PBEsol+DMFT at 600 K gives CoGa<sub>2</sub>Te<sub>4</sub> (I-4) (double counting: following, kelvin: 600) a magnetic-ion share of the DOS at whichever edge of that gap has the smaller share of 26 %.